r²SCAN run on Ba2PdO2F2 (space group I4/mmm) finished: average Ba Bader charge = 1.63 e, average Pd Bader charge = 0.77 e, average O Bader charge = -1.16 e, average F Bader charge = -0.85 e
r²SCAN run on rubidium magnesium phosphate (space group Pnma) finished: computed smallest direct gap = 4.94 eV
r²SCAN run on Ba5In2Al3Sn (space group P-6m2) finished: B_0 = 31 GPa
r²SCAN run on PtAl6Si2 (space group P-62m) finished: electronic density of states at the Fermi level N(E_F) = 0.23 per eV per atom
r2SCAN+U run on MnGaMoO6 (space group P42nm) finished: size of the Ga NMR quadrupolar coupling C_Q = 6.14 MHz, highest Ga NQR frequency = 3.48 MHz, electric field gradient V_zz at Mo = 10.1 ×10²¹ V/m², asymmetry parameter η of the Mo EFG tensor = 0.87, size of the Mo NMR quadrupolar coupling C_Q = 5.36 MHz, highest Mo NQR frequency = 1.45 MHz
r2SCAN+rVV10 with HSE06 band edges run on cadmium diarsenide (space group I4122), Se(As) (remark: further charges may be stable) finished: (0/1+) thermodynamic transition level above the valence band edge = 0.92 eV, (0/1+) thermodynamic transition level below the conduction band edge = 0.01 eV
r2SCAN+rVV10 run on CaSn2F6 (space group P-1) finished: percentage change in lattice constant a for a volume change of 1% = 0.25, relative change in lattice constant b (%) for a volume expansion of 1% = 0.26, Δc/c (%) per 1% ΔV/V = 0.46
r2SCAN with HSE06 band edges run on BaSi6ON8 (space group Imm2), S(N), 4c (0.23, 0, 0.44) finished: zero-phonon line for hole capture in charge state -1 = 4.13 eV
r2SCAN+rVV10 run on TlHBr (space group Immm) finished: energy above the convex hull = 51 meV/atom, E_coh = 2.64 eV per atom, theoretical density = 5.81 g/cc, energy of formation including the spin-orbit interaction = -0.531 eV per atom
PET-MAD-S 1.6+D3(BJ) (machine-learned potential) run on Li2TeI6 (space group R-3) finished: lowest Γ-point phonon frequency excluding acoustic modes (imaginary reported as negative) = 54.26 cm⁻¹
r2SCAN+rVV10 run on Cs2PaOCl5 (space group I4mm) finished: closest Pa–O contact distance = 1.84 Å, closest Pa–Cl contact distance = 2.63 Å, closest Cs–Cl contact distance = 3.65 Å
r2SCAN+rVV10 run on GaSe monolayer/TiTe2 interface finished: energy per unit area to separate the interface into unrelaxed slabs = 0.270 J m⁻², equilibrium interlayer distance d_eq = 3.42 Å, WF of the contact = 5.03 eV, vacuum level shift on adding the 2D layer = -0.150 eV
r2SCAN+rVV10 run on TmPaSe4 (space group C2/m) finished: electron effective mass along the b axis = 3.1 mₑ, m_e* (3° from [001]) = 11 mₑ
r²SCAN run on Sc4HfRu5 (space group P4/mmm) finished: Sc 3d partial density of states at the Fermi level per eV per Sc atom = 0.40, Hf 5d partial density of states at the Fermi level per eV per Hf atom = 0.39, Ru 4d partial density of states at the Fermi level per eV per Ru atom = 0.52
r²SCAN run on HfNi2Si3 (space group I4/mmm) finished: rigidity modulus = 104 GPa, modulus of elasticity = 261 GPa, Poisson ratio = 0.26, theoretical density = 7.65 g/cc, bulk modulus of elasticity = 176 GPa, universal anisotropy index A^U = 0.13
r2SCAN+rVV10 run on Rb5AuO2 (space group Cmcm) finished: energy above the convex hull = 56 meV/atom, E_coh = 2.56 eV per atom, theoretical density = 4.40 g/cc, energy of formation including the spin-orbit interaction = -0.835 eV per atom